Calculations on tetragonal PtVO4 (platinum vanadium oxide) in I4_1md, #109 with DFT (r2SCAN) yield a mean Bader basin volume V_Bader of Pt of 12.2 Å3, a mean Bader basin volume V_Bader of V of 7.0 Å3 and a mean Bader basin volume V_Bader of O of 10.7 Å3.
Calculations on C on O's site next to Ge on Zr's site in monoclinic ZrO2 in P21/c with PBE0 (remark: the host may rearrange around C_O–Ge_Zr(+6); C_O–Ge_Zr(+6) may not be converged; C_O(+6) may not be converged) yield a pairing energy (isolated defects minus complex) for (C_O-Ge_Zr)^6+ formed from C_O^6+ + Ge_Zr^0 of 1.03 eV.